First-principles data

With r2SCAN+U, we obtain for Sc3WO6 (space group #146) a calculated least direct gap of 2.29 eV.
Calculations on SrCa2Ni (space group #63) with r2SCAN+rVV10 yield a states at the Fermi level per eV per atom of its element (Sr 4d) of 0.58, a states at the Fermi level per eV per atom of its element (Ca 3d) of 0.34 and a states at the Fermi level per eV per atom of its element (Ni 3d) of 0.23.
With r2SCAN with HSE06 band edges, we obtain for oxygen-site nitrogen (NO) in orthorhombic LaGaO3 (space group #62) (crystallographic site 8d, x/a = 0.23, y/b = 0.54, z/c = 0.73) a unpaired electrons (charge +3) of 0.00, a unpaired electrons (charge +1) of 0.00, a unpaired electrons (charge 0) of 1 and a unpaired electrons (charge -1) of 0.00.
With HSE06 + spin-orbit coupling, we obtain for electrons in Pt4SeS3 (space group P-4m2) a highest power factor over relaxation time (300 K) of 15 ×10¹⁰ W/(m K² s), a highest power factor over relaxation time (600 K) of 40 ×10¹⁰ W/(m K² s) and a highest power factor over relaxation time (900 K) of 67 ×10¹⁰ W/(m K² s).
With HSE06, we obtain for K2NbBr4F2 (space group #12) a calculated least direct gap of 2.64 eV.
Calculations on wolframite InTaO4 (space group #13) (+1% [010] uniaxial strain) with HSE06+BSE yield a binding energy of the lowest direct exciton of 0.529 eV, an energy of the lowest bright exciton of 5.024 eV and a refractive index at 589 nm with excitons of 2.233.
Calculations on AcBiOS2 (space group #129) with HSE06 with spin-orbit coupling yield an excess of the least direct gap over the band gap by HSE06 with spin-orbit coupling of 0.00 eV and a narrowing of HSE06's band gap by spin-orbit coupling of 0.55 eV.
Calculations on AgNi2IO6 (space group #146) with PBEsol (remark: not the ground state) yield a bulk modulus of 140 GPa.